Computed values

compound; symmetry; functional; electron density of states mass [m_e]; effective density of conduction states at 300 K [per cm³]; distance to the next conduction band [eV]; hole mass [m_e]; hole density of states mass [m_e]; effective density of valence states at 300 K [per cm³]
RbPtAtO₆; P312; r2SCAN; 3.0; 1.3e+20; 1.98; 4.7; 12; 9.8e+20